Calculated properties

formula	space group	theory	remark	result
rhombohedral NaBiSe2	R-3m	PBEsol	-	cell volume (hexagonal axes) 316.9 Å³; number of formula units Z 3
tetragonal BaPbTi2O6	P4mm	PBE	-	unit cell volume (10 atoms) 142.7 Å³
monoclinic ordered Zr0.5Ti0.5Ta2Mo3	C2/m	r2SCAN	-	unit cell volume 402.3 Å³; number of atoms in the cell 24; volume per atom 16.76 Å³
WMo4C5	Amm2	MACE-MPA-0 (machine-learned potential)	-	unit cell volume 205.8 Å³; number of atoms in the cell 20; volume per atom 10.29 Å³
trigonal Al8Te3Se3S2	P3m1	PBE+D3(BJ)	-	volume of the conventional unit cell 413.3 Å³; number of formula units Z 1
RbSnSb	Imm2	r2SCAN+rVV10	-	volume of the unit cell (Z = 4) 442.9 Å³
W2As2O9	Cmce	r2SCANh	-	volume of the unit cell (Z = 4) 698.4 Å³
rhombohedral Ag4NiPd3F12	R3	r2SCAN+U	-	unit cell volume (hexagonal axes, 60 atoms) 822.6 Å³
PBr3Cl6	P1	r2SCAN+D4	-	conventional cell volume 636.6 Å³; number of formula units Z 2
trigonal ordered GaP0.25As0.75	P3m1	revPBE	-	volume of the unit cell (8 atoms) 190.0 Å³; volume per atom 23.75 Å³
rhombohedral CdZn4S4Se	R3m	PET-MAD-S 1.6 (machine-learned potential)	-	volume of the conventional unit cell (hexagonal axes) 639.0 Å³; number of formula units Z 3
tetragonal Sr2PtAuAl12	I4/mmm	HSE06	-	unit cell volume (Z = 2) 645.9 Å³; volume per atom 20.18 Å³
trigonal dihafnium sulfide	P-3m1	r2SCAN	-	unit cell volume (3 atoms) 57.93 Å³
orthorhombic AgNCO	Cmcm	rVV10	doubtful: it relaxed to a cell whose proportions differ from the given one's by over 8%	volume of the unit cell (16 atoms) 244.9 Å³
monoclinic CoRh2Te6	C2/m	r2SCAN+rVV10	-	unit cell volume 421.2 Å³; number of atoms in the cell 18
orthorhombic TlCaF3	Pnma	r2SCAN	-	unit-cell volume (Z = 4) 346.8 Å³; volume per atom 17.34 Å³
Rb2AgRhF6	Fm-3m	PET-MAD-S 1.6 (machine-learned potential)	-	unit cell volume (Z = 4) 658.2 Å³
trigonal CaMg7O8	P3m1	r2SCAN0+SOC	-	volume of the conventional unit cell (16 atoms) 195.0 Å³; volume per atom 12.19 Å³
tetragonal Na3Ra5Pt	I4mm	r2SCAN	-	volume of the unit cell (Z = 2) 986.0 Å³
orthorhombic Mo3Ru	Immm	HSE06	-	cell volume V (Z = 2) 119.5 Å³
K2AgF5	P4/mmm	PET-MAD-S 1.6 (machine-learned potential)	-	unit-cell volume (Z = 1) 142.7 Å³
tetragonal In3Ga2P5	I-4m2	r2SCAN+rVV10	-	cell volume 464.6 Å³; number of formula units Z 2
LiZn4PBi2	P4/mmm	MACE-MPA-0 (machine-learned potential)	-	volume of the unit cell 222.4 Å³; number of atoms in the cell 8
monoclinic Pt3BrCl5	P2_1	r2SCAN+rVV10	-	cell volume V (18 atoms) 419.8 Å³
rhombohedral ordered Sn0.25Si0.25Ge0.5	R3m	PBEsol	-	volume of the unit cell (hexagonal axes, 12 atoms) 300.1 Å³
monoclinic ordered Cs0.5Rb0.5GdSe2	P2/m	PBEsol	-	volume of the unit cell 249.2 Å³; number of atoms in the cell 8; volume per atom 31.15 Å³
hexagonal HfMo6P4	P-6m2	r2SCAN	-	cell volume V 162.1 Å³; number of formula units Z 1
AuAg3	C2/m	EAM (force field)	-	unit cell volume 270.7 Å³; number of formula units Z 4
monoclinic Zn3GeSSe2Te	Pm	optB86b-vdW	-	conventional cell volume 189.8 Å³; number of formula units Z 1; volume per atom 23.72 Å³
monoclinic KBiO2	C2/c	r2SCAN+rVV10	-	unit cell volume (Z = 4) 294.7 Å³
tetragonal BeMg2ZnTe4	P-42m	r2SCAN+D3(BJ)-ATM	-	volume of the unit cell (8 atoms) 232.4 Å³
GaAuS3	Cc	PBEsol	-	unit cell volume (20 atoms) 415.8 Å³; volume per atom 20.79 Å³